Al₆NbTi [P4/mmm, #123] / r²SCAN / total magnetic moment per formula unit 0.00 μ_B
F₂OTc [Cc, #9] / r²SCAN / total magnetic moment per formula unit 0.00 μ_B